First-principles data

With GGA-PBEsol, we obtain for LiZn2ScO4 (#121) (constrained to the LiZn2AlO4 lattice) (remark: without LO-TO splitting) a top optical phonon of 635 cm-1. With r2SCAN+U, we obtain for CoBPO4(OH)2 (#152) (remark: without LO-TO splitting) a top optical phonon of 3716 cm-1. With r²SCAN, we obtain for K2TaNbO6 (#8) (+1% strain applied along the [001] axis) (remark: without LO-TO splitting) a top optical phonon of 840 cm-1. Calculations on Cr4TiSe8 (#164) with SevenNet-l3i5 (machine-learned potential) (remark: without LO-TO splitting) yield a top optical phonon of 295 cm-1. With GGA-PBEsol, we obtain for Hf2Ti2N3 (Imm2) (remark: without LO-TO splitting) a top optical phonon of 642 cm-1. Calculations on LaHBr2 (#160) with r2SCAN+D3(BJ) (remark: without LO-TO splitting) yield a top optical phonon of 1011 cm-1. Calculations on HgZn2SeTe2 (Imm2) (-0.5% uniaxial strain along [010]) with HSE06 (remark: without LO-TO splitting) yield a top optical phonon of 196 cm-1. Calculations on LiCuGa2Se4 (#82) (+0.75% strain applied along the [110] axis) with r²SCAN (remark: without LO-TO splitting) yield a top optical phonon of 362 cm-1. With SevenNet-l3i5+D3(BJ) (machine-learned potential), we obtain for KSr2AsO (P4/mmm) (remark: without LO-TO splitting) a top optical phonon of 387 cm-1. Calculations on SbInSe3 (R3c) with MACE-MPA-0 (machine-learned potential) (remark: without LO-TO splitting) yield a top optical phonon of 168 cm-1. Calculations on V2Al (#63) with r²SCAN (remark: without LO-TO splitting) yield a top optical phonon of 392 cm-1. With GGA-PBEsol, we obtain for Ga4AlAs3Sb2 (#160) (remark: without LO-TO splitting) a top optical phonon of 356 cm-1.